DFT results

MgNbIrCu [F-43m] by r²SCAN → shortest Mg–Cu distance 2.70 Å, shortest Mg–Ir distance 2.70 Å, shortest Nb–Ir distance 2.70 Å
K3ReCl7 [Cm] by r²SCAN+rVV10 → E_hull 83 meV/atom, atomization energy per atom 3.48 eV/atom, ρ 2.92 g/cm3, formation enthalpy with spin-orbit coupling -1.664 eV/atom
TlSb4F13 [I-4] by r²SCAN → frequency ω of the strongest infrared-active mode 450 cm^-1, integrated intensity of the strongest infrared absorption band 1464 km/mol, total IR intensity 5416 km/mol, highest polar LO phonon frequency 584 cm^-1
AgGa8Al5 [I-4] by r²SCAN → ε2^inter(0.5 eV) 200, ε2^inter(0.75 eV) 133, ε2^inter(1 eV) 99, ε2^inter(1.25 eV) 72, ε2^inter(1.5 eV) 57, ε2^inter(2 eV) 40
ScTi2Co2 [P4/mbm] by r²SCAN → average partial charge on scandium by Bader partitioning 1.24 e, average partial charge on titanium by Bader partitioning 1.12 e, average partial charge on cobalt by Bader partitioning -1.75 e
Mg2In2Bi3 [P-1] by r²SCAN+rVV10 → centroid of the occupied Bi 6p PDOS (EF = 0) -2.59 eV
AgTiO(AsO4) [C2/c], negative charge carriers (e⁻) by HSE06 + SOC → (PF/τ)_max (300 K) 11 ×10¹⁰ W/(m K² s), (PF/τ)_max (600 K) 27 ×10¹⁰ W/(m K² s), (PF/τ)_max (900 K) 40 ×10¹⁰ W/(m K² s)
InGeS3 [P-31m], (2-1-15) facet, outermost layer Ge0.5S1.5 (out of InGeS3), subsurface InGe0.5S1.5 (out of InGeS3) and InGeS3 by r²SCAN+rVV10 → surface energy γ 0.32 J/m²
HfRuSi [Ima2] by r²SCAN → Hf 5d partial density of states at the Fermi level per eV per Hf atom 0.31, Ru 4d partial density of states at the Fermi level per eV per Ru atom 0.45, Si 3p partial density of states at the Fermi level per eV per Si atom 0.12
AgTaO3 [P4/mbm], electrons by HSE06 + SOC → thermopower at 300 K for a doping level of 1e+18 cm⁻³ -562 μV K⁻¹, thermopower at 300 K for a doping level of 1e+19 cm⁻³ -366 μV K⁻¹, thermopower at 300 K for a doping level of 1e+20 cm⁻³ -185 μV K⁻¹, thermopower at 300 K for a doping level of 1e+21 cm⁻³ -54 μV K⁻¹
P63/mcm Ti5Si3(0001) on F-43m GaP(111)B by r²SCAN+rVV10 with HSE06 band edges (remark: this method failed a lab check: a barrier's change between two metals on one substrate) → n-type barrier height 1.26 eV, p-type barrier height 0.952 eV
Ag9Zn2Ga [P4/mmm], neutral zinc-on-silver antisite (ZnAg) (site 4 of 4), 24-atom cell, from the pure elements by PBEsol → formation energy E_f -0.07 eV
In(101)/Al-terminated 211 MAX-type V2AlC(0001) stack by r²SCAN+rVV10 → interfacial work of separation 1.70 J/m², effective work of adhesion min(W_sep, 2γ_metal) 1.03 J/m², wetting angle θ 0 degrees, interfacial distance 2.54 Å
Tm2In [P63/mmc] by r²SCAN (remark: 4f levels left out) → calculated bandgap energy 0.00 eV
Mg5MnSe6 [C2/m] by r²SCAN → E_hull 20 meV/atom, atomization energy per atom 3.61 eV/atom, ρ 4.40 g/cm3
NaC3H2O3N3·H2O [P-1] by r²SCAN+rVV10 → band-gap shift per unit pressure -43.6 meV/GPa, calculated derivative of the band gap with respect to ln V 1.01 eV, calculated logarithmic volume derivative of the minimum direct bandgap 0.62 eV, bulk modulus B 23.2 GPa
I4/m Ti5Se4(100) on Pna21 MgSiN2(010) by r²SCAN+rVV10 → closest atomic contact across the interface 1.94 Å, interface dipole Δ -0.14 eV
TiMnIrRu [P42/mmc] by PBEsol → lowest q = 0 optical phonon frequency ν_opt (minus sign if imaginary) 114.3 cm^-1
Co3AuO6 [P-1] by r²SCAN+U (remark: the magnetic order is undecided) → magnetic moment per atom 0.01 μB/atom
monoclinic HfO2 [P21/c], sulfur replacing oxygen (SO) by r²SCAN (remark: S_O(+8) may not be converged; the host may rearrange around S_O(+6); S_O(+6) may not be converged) → (8+/6+) CTL above the VBM -0.34 eV
DyCu2Ge2 [I4/mmm] by PBEsol → G 61 GPa, elastic modulus 156 GPa
Pb2HgO2Cl2 [C2/m], (010) facet, 3.9 Å film by PBEsol → surface energy γ 0.27 J/m²
TiWO5 [C2/m] by r²SCAN+rVV10 → magnetic moment per atom 0.00 μB/atom
Ta2O5 [Cmmm], +1.6% biaxial strain in the (010) plane by r²SCAN → unit cell dimension a 3.900 Å, lattice parameter b 12.91 Å, c-axis lattice parameter 3.920 Å, ρ 7.436 g/cm3, mean nearest-neighbour (NN) spacing 1.947 Å, min. Ta–1NN distance 1.897 Å; vs experiment: unstrained Ta2O5 (phase not stated): density 8.2 g/cm³ (given as specific gravity)